Calculated properties

Q: What does r2SCAN+rVV10 give for YRuVO6 (P-1)?
A: The unit cell volume (72 atoms) is 812.9 Å³.

Task: estimate the r2SCAN result for high-temperature cubic Ni<sub>3</sub>Sn.
Answer: volume of the unit cell (Z = 4) 201.6 Å³

Task: estimate the PET-OMAD-S (machine-learned potential) result for Sr<sub>4</sub>TeSe<sub>3</sub> (#221).
Answer: cell volume V 251.4 Å³ and number of formula units Z 1

Task: estimate the r2SCAN+rVV10 result for BaSr3Zr4O12 (I4mm).
Answer: cell volume 566.0 Å³ and number of formula units Z 2

Task: estimate the r2SCAN result for SrCaY2Co2Ru2Si4 (P2221).
Answer: cell volume V (24 atoms) 487.2 Å³

Q: What does optPBE-vdW give for Cu<sub>3</sub>Al<sub>5</sub> (#12)?
A: The cell volume V is 234.4 Å³, the number of formula units Z is 2 and the volume per atom is 14.65 Å³.

Q: What does HSE06 give for CsNaAg<sub>2</sub>Te<sub>2</sub> (#164)?
A: The volume of the conventional unit cell (6 atoms) is 189.8 Å³ and the volume per atom is 31.63 Å³.

Q: What does r2SCAN give for K<sub>2</sub>Tc<sub>2</sub>F<sub>11</sub> (#139)?
A: The unit cell volume (Z = 2) is 540.0 Å³.

Q: What does r2SCAN give for BaIn2Ir4Sn4 (I-42m)?
A: The conventional cell volume is 489.2 Å³ and the number of formula units Z is 2.

Q: What does r2SCAN-L give for NbCr7 (I4/mmm)?
A: The cell volume V (16 atoms) is 194.3 Å³.

Q: What does r2SCAN+D3(BJ) give for HfTi<sub>2</sub>VSe<sub>8</sub> (#10)?
A: The cell volume V is 267.1 Å³ and the number of formula units Z is 1.

Q: What does r2SCAN+D3(BJ) give for magnesium sulfide (#136)?
A: The volume of the unit cell (8 atoms) is 186.3 Å³ and the volume per atom is 23.28 Å³.

Q: What does MACE-MPA-0 (machine-learned potential) give for RuTiV<sub>2</sub>O<sub>8</sub> (#44)?
A: The unit cell volume (24 atoms) is 255.0 Å³.

Task: estimate the PET-MAD-S 1.6 (machine-learned potential) result for Al<sub>4</sub>P<sub>2</sub>AsSb (#160).
Answer: cell volume (hexagonal axes) 556.3 Å³ and number of formula units Z 3

Task: estimate the PET-OMat-S (machine-learned potential) result for Sr2CaGaN3 (P4/mmm).
Answer: unit cell volume 131.2 Å³ and number of atoms in the cell 7

Q: What does PBEsol+D3 give for LiInSe2 (R-3m)?
A: The unit cell volume (hexagonal axes) is 249.2 Å³, the number of atoms in the cell is 12 and the volume per atom is 20.77 Å³.

Q: What does GFN1-xTB (tight binding) give for W<sub>2</sub>S<sub>3</sub>Se (#156)?
A: The unit cell volume is 209.1 Å³ and the number of formula units Z is 2.

Q: What does r2SCAN-L give for PbBi<sub>2</sub>O<sub>6</sub> (#162)?
A: The unit-cell volume is 145.6 Å³ and the number of formula units Z is 1.

Task: estimate the LDA result for Nb<sub>4</sub>RuAlC<sub>2</sub> (#187).
Answer: volume of the conventional unit cell (Z = 1) 110.9 Å³

Task: estimate the r2SCAN result for Sc3As2Se (C2/c).
Answer: cell volume 492.9 Å³ and number of atoms in the cell 24

Task: estimate the PBE result for KTiOSe (Pmm2).
Answer: cell volume (Z = 1) 97.30 Å³

Task: estimate the r2SCAN result for Al<sub>2</sub>Si<sub>5</sub>C<sub>5</sub>N<sub>2</sub> (#160).
Answer: cell volume V (hexagonal axes, Z = 3) 436.0 Å³ and volume per atom 10.38 Å³

Q: What does r2SCAN+rVV10 give for MgBeSe<sub>2</sub> (#33)?
A: The conventional cell volume (Z = 4) is 338.9 Å³ and the volume per atom is 21.18 Å³.

Task: estimate the AM05 result for W<sub>3</sub>GaC<sub>2</sub> (#194).
Answer: conventional cell volume (Z = 2) 145.5 Å³